PET-OMAD-S+D3(BJ) (machine-learned potential) run on K4ZnSb2 in R-3m, +2% biaxial strain in the (10-10) plane finished: lowest q = 0 optical phonon frequency ν_opt (minus sign if imaginary) = 25.91 cm^-1
PBEsol run on TiPdRhGa in I-4m2 finished: lowest q = 0 optical phonon frequency ν_opt (minus sign if imaginary) = 118.3 cm^-1